Computed values

Within r2SCAN+rVV10, GeTeBr (C2/m) is found to have a cell volume V (12 atoms) of 377.3 Å³.
Within PBE, Zr₃SnSi₄S₂O₁₄ (Pm) is found to have a unit cell volume (24 atoms) of 309.9 Å³.
hafnium molybdenum boride (Hf₉Mo₄B) (P6₃/mmc) was studied in r2SCAN, where its volume of the unit cell equals 535.4 Å³ and its number of atoms in the cell equals 28.
Within PET-MAD-S 1.6 (machine-learned potential), CaGeO₃ (Cmcm) is found to have a conventional cell volume of 208.8 Å³ and a number of formula units Z of 4.
Sc4In3N7 (C2/m) was studied in PET-OMat-S (machine-learned potential), where its volume of the conventional unit cell (28 atoms) equals 341.0 Å³.
Within HSE06+D3, GaYN2 (P-3m1) is found to have a volume of the conventional unit cell (8 atoms) of 112.7 Å³.
Within PET-OMAD-S (machine-learned potential), AlGaPAs (Pm) is found to have a unit-cell volume of 172.0 Å³ and a number of formula units Z of 2.
Within PET-OMAD-S (machine-learned potential), In₄Sn intermetallic (C2/m) is found to have a volume of the conventional unit cell (Z = 2) of 257.7 Å³.
Within MACE-MPA-0 (machine-learned potential), monoclinic CoGe is found to have a unit-cell volume of 211.6 Å³ and a number of formula units Z of 8.
Ta2W6CoAl (P2/m) was studied in r2SCAN, where its volume of the conventional unit cell equals 470.7 Å³ and its number of atoms in the cell equals 30.
Within PBEsol, In2GaAl3Sb6 (P-4m2) is found to have a volume of the conventional unit cell of 369.2 Å³ and a number of atoms in the cell of 12.
CoRhAs2P2 (Pc) was studied in MACE-MPA-0 (machine-learned potential), where its unit-cell volume (Z = 2) equals 185.6 Å³ and its volume per atom equals 15.47 Å³.
yttrium platinum silicide (YPt₂Si₂) (I4/mmm) was studied in LDA, where its unit cell volume equals 165.4 Å³, its number of formula units Z equals 2 and its volume per atom equals 16.54 Å³.
Within r2SCAN, Hf₂In intermetallic (I4/mmm) is found to have a volume of the conventional unit cell (6 atoms) of 131.3 Å³.
ZnSbAs (P3m1) was studied in LDA, where its conventional cell volume equals 60.90 Å³ and its number of formula units Z equals 1.
LiInF2 (P4/mmm) was studied in PBE, where its unit-cell volume (4 atoms) equals 68.67 Å³ and its volume per atom equals 17.17 Å³.
gray tin (Sn) was studied in HSE06, where its conventional cell volume (8 atoms) equals 282.1 Å³.
cadmium zinc telluride (CdZnTe₂) (I4̄2d) was studied in MACE-MPA-0 (machine-learned potential), where its volume of the conventional unit cell equals 529.3 Å³ and its number of formula units Z equals 4.
Within PBE, barium copper sulfide (Ba₇Cu₄S₄) (P3̄m1) is found to have a unit cell volume (Z = 1) of 486.4 Å³.
strontium magnesium nitride (SrMg₂N₂) (P3̄m1) was studied in r2SCAN, where its volume of the conventional unit cell (Z = 1) equals 71.65 Å³.
In₁₂P₆BiSb₄As (Cm) was studied in PBEsol, where its conventional cell volume (Z = 2) equals 1417 Å³.
CuFe₃Ni₃ intermetallic (R3m) was studied in SevenNet-0 (machine-learned potential), where its unit-cell volume (hexagonal axes) equals 229.5 Å³, its number of atoms in the cell equals 21 and its volume per atom equals 10.93 Å³.
Ba4TeS3 (Pm-3m) was studied in PBEsol, where its volume of the conventional unit cell equals 276.3 Å³ and its number of formula units Z equals 1.
corundum V₂O₃ was studied in PBEsol, where its cell volume V (hexagonal axes) equals 280.9 Å³ and its number of atoms in the cell equals 30.
SrSi₆N₈ (Imm2) was studied in PBEsol, where its volume of the unit cell (Z = 2) equals 353.1 Å³.
CaIn intermetallic (Pm3̄m) was studied in PET-OMat-S (machine-learned potential), where its volume of the unit cell equals 57.85 Å³, its number of formula units Z equals 1 and its volume per atom equals 28.92 Å³.
Ca₃In₃CdPb intermetallic (R3̄m) was studied in PBEsol, where its conventional cell volume (hexagonal axes) equals 660.2 Å³ and its number of atoms in the cell equals 24.
Within PBEsol, TeSe (C2) is found to have a volume of the conventional unit cell of 335.2 Å³ and a number of formula units Z of 6.
Within r2SCAN, molybdenum gallium carbide (Mo₃GaC₂) (P6₃/mmc) is found to have a cell volume V of 148.4 Å³ and a number of atoms in the cell of 12.
potassium cobalt oxide (KCo₄O₅) (C2/m) was studied in r2SCAN+U, where its volume of the conventional unit cell (Z = 4) equals 428.0 Å³.
AgMg3Zn2 (Amm2) was studied in OFR2, where its cell volume V (Z = 2) equals 205.9 Å³ and its volume per atom equals 17.16 Å³.
Within LDA, PbGeCSe (P3m1) is found to have a unit cell volume of 76.00 Å³ and a number of formula units Z of 1.